DFT results

| compound | functional | valence band offset of the film with respect to the substrate [eV] | conduction band offset of the film with respect to the substrate [eV] |
|---|---|---|---|
| tetragonal copper indium sulfide (110)/B3 beryllium telluride (110) interface | r2SCAN+rVV10 with HSE06 band edges | -0.423 | -1.62 |